Crystal & Space group & Method & Remark & Magnetic moment per formula unit [μB] \\
\hline
K₂CaSnO₄ & I4̄ & r²SCAN & - & 0.00 \\
MnPd₄Au₃ & I4/mmm & r²SCAN & - & 0.00 \\
FeTlOF₃ & P2₁ & PBE+U & - & 0.00 \\
HoOF & R3̄m & optB86b-vdW & 4f moments left out & 0.00 \\